Calculated properties

| Formula | Space group | Case | Functional | Result |
|---|---|---|---|---|
| VLiTe₂ | P6₃/mmc | biaxial ε_∥ = +1%, (0001) plane | HSE06 | calculated minimum direct band gap 0.544 eV; strain-induced change in total energy 1.613 meV/atom; average in-plane stress (tensile positive) 1.229 GPa |
| B19 IrW | - | biaxial ε_∥ = -1.5%, (010) plane | r2SCAN | lowest ω_opt(Γ) (< 0 if imaginary) 97.48 1/cm |
| V₂NiO₆ | C2/m | - | r²SCAN+U | energy above the ground-state hull 11 meV/atom; density ρ 4.29 g/cc |
| Ca₄AsNTe | Cmcm | T = 300 K | r²SCAN+rVV10 | median MFP of heat-carrying phonons 15 nm; v_median of heat-carrying phonons 2.8 km/s; median heat-carrier lifetime 4.8 ps |